Simulation summary

[LDA] α-quartz silica: unit-cell volume (Z = 3) = 110.6 Å³
[r²SCAN] Sr3ZrTi2O9 in P4/mmm: unit cell volume (15 atoms) = 192.1 Å³
[MACE-MPA-0 (machine-learned potential)] RbSrLaTeO6 in F-43m: unit-cell volume (40 atoms) = 640.6 Å³
[HSEsol] SnCaN2 in R-3m, No. 166: unit cell volume (hexagonal axes) = 151.9 Å³, number of formula units Z = 3
[HISS] Ni3GeS4 in Pmm2, No. 25: unit cell volume (Z = 1) = 129.7 Å³, volume per atom = 16.21 Å³
[TPSS] W2Ta in Fd-3m, No. 227: cell volume (24 atoms) = 410.4 Å³
[GGA-PBEsol] AgK2OI in P4/mmm, No. 123: volume of the unit cell = 129.0 Å³, number of atoms in the cell = 5
[r²SCAN] AuSc in Pm-3m, No. 221: unit cell volume (Z = 1) = 38.76 Å³
[r²SCAN] Th25LaBa5P32 in P2/m, No. 10: unit cell volume = 1709 Å³, number of atoms in the cell = 63
[r²SCAN] Y2La3 in R-3m, No. 166: cell volume (hexagonal axes, 15 atoms) = 544.5 Å³
[rev-vdW-DF2] SiP2O6F2 in P-3: cell volume V (Z = 1) = 126.7 Å³, volume per atom = 11.52 Å³
[LDA] WC-type zirconium monosulfide: volume of the conventional unit cell = 33.76 Å³, number of atoms in the cell = 2